Computed values

r2SCAN and PBEsol+U predicts that rhombohedral AgCrSe$_{2}$ (R3m, #160) has a max. thickness-shear k² of 0.3 %, a maximum effective transverse piezoelectric coefficient e$_{31}$,f of 0.21 C m⁻² and a maximum harvesting FOM (e$_{31}$,f)²/(ε_0ε_r) of 0.2 GPa.
DFT-r2SCAN predicts that trigonal CaSiTeO$_{6}$ (P312, #149) has a max. thickness-shear k² of 0.7 %, a maximum effective transverse piezoelectric coefficient e$_{31}$,f of 0.34 C m⁻² and a maximum harvesting FOM (e$_{31}$,f)²/(ε_0ε_r) of 1.3 GPa.
r2SCAN+rVV10 and r2SCAN gives AgIn3P2Se2 (P-4m2) a max. thickness-shear k² of 1.3 %, a maximum effective transverse piezoelectric coefficient e$_{31}$,f of 0.21 C m⁻² and a maximum harvesting FOM (e$_{31}$,f)²/(ε_0ε_r) of 0.4 GPa.
r2SCAN+rVV10 and r2SCAN predicts that tetragonal Ga$_{4}$GeSb$_{2}$Te (I-42m, #121) has a max. thickness-shear k² of 1.4 %, a maximum effective transverse piezoelectric coefficient e$_{31}$,f of 0.30 C m⁻² and a maximum harvesting FOM (e$_{31}$,f)²/(ε_0ε_r) of 0.6 GPa.
r2SCAN+rVV10 and r2SCAN gives orthorhombic ordered CdSe$_{0.75}$S$_{0.25}$ (Pmn2$_{1}$, #31) a max. thickness-shear k² of 3.8 %, a maximum effective transverse piezoelectric coefficient e$_{31}$,f of 0.38 C m⁻² and a maximum harvesting FOM (e$_{31}$,f)²/(ε_0ε_r) of 1.7 GPa.
DFT-r2SCAN predicts that hexagonal YGaO$_{3}$ (P6$_{3}$cm, #185) has a max. thickness-shear k² of 0.0 %, a maximum effective transverse piezoelectric coefficient e$_{31}$,f of 0.06 C m⁻² and a maximum harvesting FOM (e$_{31}$,f)²/(ε_0ε_r) of 0 GPa.
r2SCAN+rVV10 and r2SCAN gives tetragonal TbAgTe$_{2}$ (P-42$_{1}$m, #113) a max. thickness-shear k² of 2.6 %, a maximum effective transverse piezoelectric coefficient e$_{31}$,f of 0.63 C m⁻² and a maximum harvesting FOM (e$_{31}$,f)²/(ε_0ε_r) of 2.7 GPa.